First-principles data

crystal; space group; system; theory; result
LiZn₂; P6₃/mmc; in the unit cell of MgZn₂; DFT-PBE; "mean distance to the nearest neighbour 2.721 Å; mean distance from the Li site to its 16 nearest neighbours 3.091 Å"
B1 TiC; -; +3.38% [110]/[001] shear strain; DFT-PBEsol; "mean distance to the nearest neighbour 2.147 Å; shortest distance from C to its first shell of neighbours 2.147 Å; longest distance from C to its first shell of neighbours 2.147 Å"
Zr2NiZnGe2; Immm; (010) surface, 7.7 Å film; DFT-PBEsol; "mean distance to the nearest neighbour 2.578 Å; distance between the film's outermost nuclei 6.021 Å; shortest distance between two atoms 2.475 Å"
alpha-Sn; -; uniaxial strain ∥ [111]: +2%, transverse dimensions constant; DFT-PBEsol; "mean distance to the nearest neighbour 2.848 Å; shortest distance from Sn to its first shell of neighbours 2.848 Å; longest distance from Sn to its first shell of neighbours 2.861 Å"